Calculated properties

* MgSc2S3 (P-3m1): anisotropic Eliashberg theory in PBEsol superconducting temperature by anisotropic Eliashberg theory 1.4 K